Simulation summary

| compound | symmetry | case | method | remark | result |
|---|---|---|---|---|---|
| monoclinic MnNbOF5·4H2O | P21, #4 | - | r2SCAN+U+rVV10 | - | 1s orbital population per H atom (occupied states) 0.3; mean energy of the filled hydrogen 1s states measured from the valence band edge -8.19 eV; 2p orbital population per F atom (occupied states) 5.6; mean energy of the filled fluorine 2p states measured from the valence band edge -4.97 eV |
| MgMnAs2O7 | P21/c | - | r2SCAN+U | - | modulus of the manganese nuclear quadrupole coupling e²Qq/h 47.4 MHz; highest Mn NQR frequency 14.2 MHz |
| tetragonal Ag6SiO8Se | I41/amd, #141 | substitutional aluminum on the silicon site, in equilibrium with the host's decomposition products | r2SCAN with HSE06 band edges | - | formation energy in the 0 charge state with the Fermi level at the valence band maximum 1.50 eV; formation energy in the -1 charge state with the Fermi level at the valence band maximum 1.70 eV |
| tetragonal TbNaSe2 | I41/amd, #141 | - | rev-vdW-DF2 | - | enthalpy of formation -1.71 eV atom⁻¹ |
| tetragonal Bi2PdFeZr2 | I-42d, #122 | electron transport | r2SCAN+SOC | The undoped crystal's own electrons and holes change the coefficient by 10 μV/K or more up to 10¹⁸ per cm³ at 600 K and up to 10¹⁹ at 900 K, and the second set's often at heavier doping and lower temperature too. Those values hang on the gap, and on giving electrons and holes the same relaxation time. HSE06 gives these bands a gap of 1.00 eV | thermoelectric power at 300 K and a carrier density of 1e+18 cm⁻³ -547 μV K⁻¹; thermoelectric power at 300 K and a carrier density of 1e+19 cm⁻³ -350 μV K⁻¹; thermoelectric power at 300 K and a carrier density of 1e+20 cm⁻³ -171 μV K⁻¹; thermoelectric power at 300 K and a carrier density of 1e+21 cm⁻³ -65 μV K⁻¹ |
| orthorhombic BaKPS4 | Pnma, #62 | - | r2SCAN+rVV10 | - | enthalpy of formation -1.40 eV atom⁻¹ |
| Ni2PdF6 | P-31m | - | r2SCAN+U | - | ΔE_hull 14 meV/atom; D_calc 5.21 g/cc |
| cubic PtIr7 | Fm-3m, #225 | - | r2SCAN | - | plasma frequency 8.96 eV; rms electron group velocity at E_F 6.52 ×10⁵ m/s; ρ_0 × λ 4.20 ×10⁻¹⁶ Ω m² |